Calculations on ScP3O9 (Cc, #9) with r²SCAN yield a unit cell volume (156 atoms) of 2065 Å³ and a volume per atom of 13.24 Å³.
With rev-vdW-DF2, we obtain for W3MoS4Te4 (P3m1) a unit cell volume of 256.5 Å³ and a number of atoms in the cell of 12.
Calculations on AlCuO2 (R-3m, #166) with AM05 yield a unit cell volume (hexagonal axes) of 111.2 Å³ and a number of atoms in the cell of 12.
Calculations on Na2Ba4O (C222) with r²SCAN+rVV10 yield a unit cell volume of 695.7 Å³ and a number of formula units Z of 2.
Calculations on HgSr2H6 (I4/mmm, #139) with r²SCAN yield a unit cell volume (Z = 2) of 234.8 Å³.
With PBE0, we obtain for BeP2O6 (Ibam, #72) a unit cell volume (Z = 4) of 436.7 Å³.
With HSE06+D3, we obtain for InGaAl3BiSb4 (R3m) a unit cell volume (hexagonal axes) of 886.2 Å³ and a number of atoms in the cell of 30.
With r²SCAN+U+rVV10, we obtain for calcite-type FeBO3 a unit cell volume (hexagonal axes, Z = 6) of 267.9 Å³ and a volume per atom of 8.930 Å³.
Calculations on Mo6Os7Ir2N3 (Cm) with r²SCAN yield a unit cell volume (Z = 2) of 466.2 Å³ and a volume per atom of 12.95 Å³.
Calculations on Cu2SiS3 (Cmc21) with B3LYP yield a unit cell volume of 450.8 Å³, a number of atoms in the cell of 24 and a volume per atom of 18.78 Å³.
With r²SCAN, we obtain for AlV2Ti (P4/mmm, #123) a unit cell volume (4 atoms) of 60.52 Å³.
Calculations on B2SbP (P-4m2, #115) with r²SCAN yield a unit cell volume (4 atoms) of 58.55 Å³.